Calculated properties

* SeS3 in P1: rSCAN (remark: doubtful: it includes the strain energy of another functional's geometry) mixing energy relative to S and Se in the C2221 structure 14.08 meV/atom